Calculated properties

r²SCAN+rVV10 shifted to the HSE06 gap run on Rb3GdBr6 [C2] finished: onset of direct absorption at 1 per μm = 5.68 eV, theoretical onset above band gap = 0.08 eV, onset of direct absorption at 10 per μm = 6.93 eV, direct absorption at 589 nm = 0.00 per μm, efficiency of an ideal solar cell 0.5 μm thick by direct absorption = 0.0 %